Computed values

According to r²SCAN, Na2ZnSiTe4 (space group I-4) (at 2 GPa) has a harmonic average of the effective mass of holes over crystal directions of 0.424 m_0, an elastic tensor component C11 of 61.13 GPa, an elastic tensor component C12 of 30.63 GPa, an elastic tensor component C13 of 27.52 GPa and an elastic tensor component C33 of 26.04 GPa. According to AM05, GaInCu2O4 (space group P-6m2) (remark: doubtful) has a harmonic average of the effective mass of holes over crystal directions of 3.158 m_0. According to r²SCAN, NbTi2KO6 (space group C2/m) has a harmonic average of the effective mass of holes over crystal directions of 2.172 m_0. According to rVV10, ZnCdMg2Se4 (space group Cm) has a harmonic average of the effective mass of holes over crystal directions of 0.286 m_0. According to mBEEF, Ru3As7P5 (space group P1) (remark: doubtful) has a harmonic average of the effective mass of holes over crystal directions of 0.524 m_0. At the TASK level, CdBa2O3 (space group Immm) shows a harmonic average of the effective mass of holes over crystal directions of 1.340 m_0. According to r²SCAN-L, Na2K2PoTe (space group P4mm) (1/1 SL) (remark: doubtful) has a harmonic average of the effective mass of holes over crystal directions of 0.723 m_0. According to PBEsol, Cd2ZnTe3 (space group Cmc2_1) has a harmonic average of the effective mass of holes over crystal directions of 0.188 m_0. At the PBEsol level, MgSc2ZrN4 (space group I-42m) shows a harmonic average of the effective mass of holes over crystal directions of 1.742 m_0, a G_H of 45.67 GPa, an E_VRH of 123.4 GPa, an elastic tensor component C11 of 167.4 GPa and an elastic tensor component C12 of 121.3 GPa. At the PBEsol level, SrTaNO2 (space group Pmc21) (-1% uniaxial strain along [010]) (remark: doubtful) shows a harmonic average of the effective mass of holes over crystal directions of 0.729 m_0. At the r²SCAN+D3(BJ) level, La4SeS3F4 (space group Fmm2) shows a harmonic average of the effective mass of holes over crystal directions of 0.671 m_0. According to TASK, calcium difluoride (space group Fm-3m) (-0.5% axial strain in the [111] direction) has a harmonic average of the effective mass of holes over crystal directions of 2.131 m_0.